DFT results

crystal  method  remark  zero-frequency relative permittivity of the film in the normal direction
R-3c lanthanum aluminate (01-12)/Im-3m tantalum (100) interface  r2SCAN+rVV10  this method missed its lab check  26.2